DFT results

* calcium arsenide(10-10) surface (P-3m1), outermost layer half a plane of Ca, subsurface CaAs: r2SCAN+rVV10 surface energy σ 0.86 J/m²